iron monoboride (FeB) (space group No. 187) by PBEsol => cell volume V (Z = 1) 15.94 Å³
m-zirconium dioxide by PBE => unit cell volume 143.0 Å³, number of atoms in the cell 12
lead selenide (PbSe) (space group No. 63) by PBE => volume of the unit cell (8 atoms) 241.5 Å³
C2H6IBi (space group Pbca) by PET-OMAD-S+D3(BJ) (machine-learned potential) => unit cell volume (80 atoms) 1067 Å³, volume per atom 13.34 Å³
aluminum arsenite (AlAsO₃) (space group No. 148) by r2SCAN => conventional cell volume (hexagonal axes, 30 atoms) 391.8 Å³
gold germanide Au₃Ge (space group No. 44) by LDA => unit cell volume (8 atoms) 139.7 Å³, volume per atom 17.46 Å³
MgGe₂SnO₅ (space group No. 156) by optB88-vdW => conventional cell volume (Z = 1) 134.9 Å³, volume per atom 14.99 Å³
PtNi3GeSi3 (space group Pm) by PET-OMat-S (machine-learned potential) => unit-cell volume 106.9 Å³, number of formula units Z 1
scandium niobium oxide ScNb₃O₉ (space group No. 11) by r2SCAN => unit cell volume (26 atoms) 304.5 Å³, volume per atom 11.71 Å³
plutonium technetium germanide Pu₄Tc₇Ge₆ (space group No. 229) by PBEsol => cell volume (34 atoms) 561.3 Å³, volume per atom 16.51 Å³
uranium iron silicide UFeSi (space group No. 62) by r2SCAN => unit-cell volume 198.6 Å³, number of atoms in the cell 12
Zr-Nb-Pt compound Zr₂Nb₂Pt (space group No. 139) by r2SCAN => unit cell volume 190.2 Å³, number of formula units Z 2
lithium barium antimonide LiBaSb (space group No. 194) by MS2 => volume of the conventional unit cell 189.0 Å³, number of atoms in the cell 6
strontium scandium gold oxide Sr₂ScAuO₆ (space group No. 225) by r2SCAN => cell volume V (Z = 4) 521.7 Å³
blue gold (AuIn₂) by r2SCAN => cell volume V (Z = 4) 284.7 Å³
sodium osmium chloride Na₃OsCl₈ (space group No. 21) by r2SCAN+rVV10 => unit cell volume 633.1 Å³, number of formula units Z 2, volume per atom 26.38 Å³
scandium carbide ScC₂ (space group No. 191) by MS0 => volume of the conventional unit cell 25.44 Å³, number of formula units Z 1
Nowotny chimney-ladder Mn₁₅Si₂₆ by r2SCAN+rVV10 => unit cell volume 1901 Å³, number of atoms in the cell 164
Au2Ag4InSn3 (space group Amm2) by PBEsol => cell volume V 407.2 Å³, number of formula units Z 2
orthorhombic lanthanum gallate by r2SCAN, at 300 K with vibrations => conventional cell volume 239.0 Å³, number of formula units Z 4
chromium tungsten nitride CrW₃N₄ (space group No. 166) by MACE-MPA-0 (machine-learned potential) (remark: doubtful: it relaxed to a cell whose proportions differ from the given one's by over 8%) => volume of the conventional unit cell (hexagonal axes) 233.2 Å³, number of atoms in the cell 24
rock-salt lead telluride by PBE => unit-cell volume 281.4 Å³, number of formula units Z 4
Sc-Co-Zn compound ScCo₂Zn (space group No. 63) by r2SCAN (remark: doubtful: it relaxed to a cell whose proportions differ from the given one's by over 8%) => unit-cell volume 221.1 Å³, number of formula units Z 4
Sb₄Se₃Te₂S (space group No. 8) by PBE+D3(BJ) => cell volume 551.8 Å³, number of formula units Z 2